First-principles data

## Na2In2TeS6 (space group C2/m)
r2SCAN shifted to the HSE06 gap results
computed absorption onset energy minus bandgap: 0.48 eV
photon energy hν at the 10 per micron onset of direct absorption: 2.71 eV
direct contribution to the absorption coefficient at 589 nm: 0.00 per μm
ideal solar cell efficiency for a 0.5 μm thick absorber with direct absorption only: 7.7 %

## chalcopyrite ZnSnAs2 (space group I-42d)
r2SCAN+rVV10 shifted to the HSE06 gap results
computed absorption onset energy minus bandgap: 0.06 eV
photon energy hν at the 10 per micron onset of direct absorption: 2.02 eV
direct contribution to the absorption coefficient at 589 nm: 12 per μm
ideal solar cell efficiency for a 0.5 μm thick absorber with direct absorption only: 23.4 %

## Fe2K3O4 (space group Fdd2, #43)
r2SCAN+U shifted to the HSE06 gap results
computed absorption onset energy minus bandgap: 1.14 eV
photon energy hν at the 10 per micron onset of direct absorption: 3.93 eV
direct contribution to the absorption coefficient at 589 nm: 0.00 per μm
ideal solar cell efficiency for a 0.5 μm thick absorber with direct absorption only: 1.7 %

## RhRb2Cl2F4 (space group I4/mmm, #139)
r2SCAN shifted to the HSE06 gap results
computed absorption onset energy minus bandgap: 0.30 eV
photon energy hν at the 10 per micron onset of direct absorption: 5.06 eV
direct contribution to the absorption coefficient at 589 nm: 0.38 per μm
ideal solar cell efficiency for a 0.5 μm thick absorber with direct absorption only: 5.0 %